With DFT (PBEsol), we obtain for FeMn$_3$Pd$_3$Pt (No. 25) (remark: not the ground state) an average DOS within approximately ±0.2 eV of the Fermi level of 0.925 states/eV per atom, a spin polarisation of the electronic states near the Fermi level of -30.36 % and a maximum atom-resolved spin moment of 3.677 μ_B.

Calculations on Al2Ge3N4 (P21) with DFT (r2SCAN) yield a volumetric mass density of 4.56 g/cm^3, an energy relative to competing phases of 72 meV atom⁻¹ and a crystal binding energy relative to isolated atoms of 4.94 eV/atom.

With DFT (PBEsol), we obtain for ordered In$_{0.2}$Ga$_{0.8}$N (No. 119) a lowest zone-centre optic mode frequency (negative when imaginary) of 96.05 1/cm.

With r²SCAN+rVV10 and r²SCAN, we obtain for ordered MgTe$_{0.8}$S$_{0.2}$ (No. 156) (remark: signs depend on the cell's orientation) a piezo constant e15 of 0.12 C/m2, a piezo constant e22 of -0.07 C/m2, a piezo constant e31 of 0.14 C/m2 and a piezo constant e33 of -0.41 C/m2.

With DFT (r2SCAN), we obtain for AgLaSi$_3$Sr (No. 69) a plasma frequency along the a axis of 3.1 eV, an ω$_p$ (E ∥ b) of 2.1 eV and a plasma energy along the c axis of 3.3 eV.

With DFT (r2SCAN), we obtain for C$_{16}$Ca$_{15}$N$_{32}$Sn (No. 166) an E$_{ST}$ (hole) of 1.18 eV and a self-trapped hole level depth of 2.54 eV.

With DFT (r2SCAN), we obtain for the (10-12) surface of Y2NiAs2 (P63/mmc) (no spin) an E$_{vac}$ − E$_F$ of 2.99 eV.

Calculations on Ag$_2$GaZn$_2$ (No. 127) with DFT (r2SCAN) yield a resistivity–mean free path product along the worst axis of 13.6 ×10⁻¹⁶ Ω m².

Calculations on Ba$_5$OSb$_2$Te (No. 123) with DFT (r2SCAN) yield a lowest zone-centre optic mode frequency (negative when imaginary) of -32.41 1/cm.

Calculations on a pyroxene-type BiGaO$_3$(001)/monoclinic La$_2$Si$_2$O$_7$(011) stack with r²SCAN+rVV10 yield a work of separation of 0.77 J m-2, a shortest interfacial contact distance of 2.31 Å and an interface dipole Δ of 0.35 eV.

With DFT (r2SCAN), we obtain for AlCoIrTa (No. 216) a n(Ta 5d) per atom summed over filled states of 4.0, a centre of gravity of the occupied Ta 5d states with respect to the top of the valence band of -3.58 eV, a n(Co 3d) per atom summed over filled states of 7.8, a centre of gravity of the occupied Co 3d states with respect to the top of the valence band of -2.60 eV, a n(Ir 5d) per atom summed over filled states of 8.0 and a centre of gravity of the occupied Ir 5d states with respect to the top of the valence band of -4.05 eV.

Calculations on the (11-20) surface of FrYO2 (P63/mmc) (8.9 Å film) with DFT (r2SCAN) yield a surface energy σ of 0.63 J m-2.